r2SCAN+rVV10 gives C5H5CuN3O5 (#62) an avg. Bader charge (Cu) of 1.21 e, an avg. Bader charge (C) of 0.78 e, an avg. Bader charge (O) of -0.84 e, an avg. Bader charge (N) of -0.58 e and an avg. Bader charge (H) of 0.16 e. r2SCAN+U predicts that Sr3Co2O6 (strontium cobalt oxide) (#5) has an avg. Bader charge (Sr) of 1.59 e, an avg. Bader charge (Co) of 1.47 e and an avg. Bader charge (O) of -1.28 e.